Calculated properties

When RbNiP (space group P4/nmm) is calculated with r²SCAN+rVV10, the volume of the conventional unit cell is 165.1 Å³ and the number of atoms in the cell is 6.

When wurtzite GaN (space group P6<sub>3</sub>mc) is calculated with MS2, the volume of the conventional unit cell (4 atoms) is 45.80 Å³.

We ran PBE+U on Eu<sub>2</sub>Ni<sub>3</sub>Ge<sub>2</sub> (space group Pmma) and found that its volume of the conventional unit cell is 272.2 Å³ and its number of formula units Z is 2.

When SrLa<sub>3</sub>Fe<sub>4</sub>O<sub>12</sub> (space group Pm) is calculated with r²SCAN+U, the volume of the conventional unit cell (Z = 1) is 240.2 Å³.

When Bi<sub>2</sub>InTe<sub>4</sub>Cl (space group C2/m) is calculated with PET-MAD-S 1.6 (machine-learned potential), the volume of the conventional unit cell (16 atoms) is 536.1 Å³.

We ran DFT-r2SCAN on Mg<sub>3</sub>TiRh<sub>4</sub> (space group P4/mmm) and found that its volume of the conventional unit cell (8 atoms) is 116.7 Å³ and its volume per atom is 14.59 Å³.

We ran DFT-PBEsol on C15 TaV<sub>2</sub> and found that its volume of the conventional unit cell is 350.5 Å³ and its number of formula units Z is 8.

We ran EAM (force field) on CoCu<sub>2</sub>Ni (space group C2/m) and found that its volume of the conventional unit cell (Z = 2) is 91.04 Å³.

When Sr<sub>2</sub>TiSnO<sub>6</sub> (space group P4/mmm) is calculated with DFT-r2SCAN, the volume of the conventional unit cell is 127.2 Å³ and the number of atoms in the cell is 10.

We ran r²SCAN+D3(BJ)-ATM on Cu<sub>2</sub>Ga<sub>2</sub>Se<sub>3</sub>S (space group C2) and found that its volume of the conventional unit cell (16 atoms) is 331.3 Å³.

We ran DFT-r2SCAN on Zr<sub>3</sub>Al<sub>3</sub>N (space group Fd-3m) and found that its volume of the conventional unit cell (Z = 16) is 1844 Å³ and its volume per atom is 16.46 Å³.

We ran r²SCAN+rVV10 on Y<sub>2</sub>HgS<sub>4</sub> (space group Fd-3m) and found that its volume of the conventional unit cell (Z = 8) is 1414 Å³.